We ran PET-OMat-S (machine-learned potential) on W₂Mo₂CrN₅ (P3m1, no. 156) (P3m1 ordering, 4% unlike pairs) and found that its energy of formation is -0.36 eV per atom.
When ordered AgIn₀.₅Al₀.₅O₂ (P-3m1, no. 164) is calculated with PBEsol, the energy of formation is -1.48 eV per atom.
When C₁₀H₂₀I₈S₄ (P-1, no. 2) is calculated with r²SCAN+rVV10, the energy of formation is -0.12 eV per atom.
We ran r²SCAN+rVV10 on Na₂InNpCl₆ (R3, no. 146) and found that its energy of formation is -2.00 eV per atom.
We ran r²SCAN+D3(BJ) on ordered Sn₀.₅Ge₀.₅S₀.₅Se₁.₅ (Pm, no. 6) and found that its energy of formation is -0.32 eV per atom.
When Li₂WO₄ (R-3, no. 148) is calculated with HSE06, the energy of formation is -2.29 eV per atom. Experimentally, Li2WO4 (R-3) has a formation enthalpy of -1603 kJ/mol, or -2.373 eV/atom.
We ran OFR2 on La₂PtZnSi₂ (P-6m2, no. 187) (remark: doubtful: it includes the strain energy of another functional's geometry) and found that its energy of formation is -0.94 eV per atom.
When Sc₆TeSe₄ (C2/m, no. 12) is calculated with LDA (remark: doubtful: it includes the strain energy of another functional's geometry), the energy of formation is -1.46 eV per atom.
We ran r2SCAN on MoRe3B4 (P-6m2) and found that its energy of formation is -0.29 eV per atom.
When BaInGa₂Ge (Imm2, no. 44) is calculated with r2SCAN, the energy of formation is -0.43 eV per atom.
We ran HSE06 on Hg3Al3Sb3SO2 (Cm) and found that its energy of formation is -0.54 eV per atom.
We ran r²SCAN+U+rVV10 on TlAuVCl₆ (P1, no. 1) and found that its energy of formation is -0.97 eV per atom.